Computed values

At the r2SCAN meta-GGA level, ZnO [P4_2/mcm] shows a unit cell volume of 109.4 Å³ and a number of atoms in the cell of 8.
At the SevenNet-l3i5 (machine-learned potential) level, ThCr2Si2-type LaCo2P2 shows a unit cell volume of 160.1 Å³ and a number of atoms in the cell of 10.
At the PBE+D3(BJ) level, W3MoS8 [P-6m2] shows a unit cell volume of 208.4 Å³, a number of formula units Z of 1 and a volume per atom of 17.36 Å³.
According to r2SCAN+rVV10, PbAl(OH)2F3 [P-1] has a unit cell volume of 193.7 Å³ and a number of formula units Z of 2.